Formula, Case, Functional, Transition level above valence band (+1/0) [eV], Transition level below conduction band (+1/0) [eV], Transition level above valence band (0/-1) [eV], Transition level below conduction band (0/-1) [eV]
kesterite-type CZTS, Sb_{Sn} defect, r²SCAN with HSE06 band edges, 0.67, 0.64, 1.16, 0.15